Computed values

Q: What does PBEsol+U give for SrRuO3 (SRO) (P63mc) (remark: has imaginary modes; without LO-TO splitting)?
A: The ω_max(Γ) is 684 cm-1.

Task: estimate the r2SCAN result for MgCaP2Se6 (R3).
Answer: r2SCAN band gap without spin-orbit coupling 2.50 eV

Task: estimate the r2SCAN result for B1 yttrium nitride.
Answer: band center of the strongest IR absorption 192 cm-1, integrated intensity of the strongest infrared absorption band 4442 km/mol, total intensity of the IR-active modes 4442 km/mol and ω_LO,max 551 cm-1

Task: estimate the r2SCAN result for AuPt5 (P4/mmm).
Answer: shear modulus μ 45.6 GPa, Young modulus 129 GPa, ν 0.41, ρ 20.7 g/cc and bulk modulus (K) 242 GPa